formula; symmetry; case; functional; smallest principal hole effective mass (HSE06) [mₑ]; largest eigenvalue of the HSE06 hole effective mass tensor [mₑ]; assured m*_DOS,h (HSE06) [mₑ]; valence band complexity factor Nv*K* from HSE06; assured Nv*K* for holes (HSE06); minimum same-k energy spacing between the topmost valence band and the next near the valence band maximum in HSE06 [eV]
AgBeAlTe3; Cc; carriers: holes; hybrid DFT (HSE06); 0.45; 0.78; 0.59; 1.0; 1.0; 0.01